r2SCAN gives La4Ga2O in I4/mmm a real dielectric function ε_1(633 nm) of 0.56 and an imaginary part of the relative permittivity at 633 nm of 17. r2SCAN gives orthorhombic Er2SiO4S in Cmce (at 600 K) a lattice contribution to the thermal conductivity parallel to a of 2.0 W/(m·K), a lattice thermal conductivity κ_l in the b direction of 1.7 W/(m·K) and a lattice thermal conductivity κ_l in the c direction of 2.1 W/(m·K). r²SCAN with HSE06 band edges gives an antimony-site vacancy (V_Sb) in gudmundite (FeSbS) (in the growth that favours it most) (remark: further charges may be stable) a formation energy (E_F = E_g/2) of 1.90 eV. r2SCAN gives tetragonal SrRh4As2 in P42/mnm a total e–ph coupling constant of 0.34, a proportion of the total e-ph coupling strength λ carried by the three lowest-lying branches of 9 %, a superconducting critical temperature T_c of 0.00 K, a superconducting Tc from anisotropic theory of 0.00 K, a phonon-enhanced Sommerfeld coefficient of 12 mJ/(K² mol of formula units) and a total DOS at the Fermi level (both spins) of 0.52 per eV per atom.